First-principles data

compound & space group & method & result \\
\hline
lutetium niobium oxide LuNbO$_{4}$ & P4/mmm & r2SCAN & volume of the unit cell 65.10 Å³; number of formula units Z 1 \\
Ru2Pd3Sb5 & P21/m & r2SCAN+rVV10 & volume of the unit cell (40 atoms) 770.8 Å³; volume per atom 19.27 Å³ \\